DFT results

formula & symmetry & method & Debye temperature from elastic wave velocities [K] \\
\hline
Mg3DyY2ZnSi2 & Amm2 & PET-OMat-S (machine-learned potential) & 367.0 \\
Sc5Ga3N8 & R-3m & DFT-PBEsol & 698.9 \\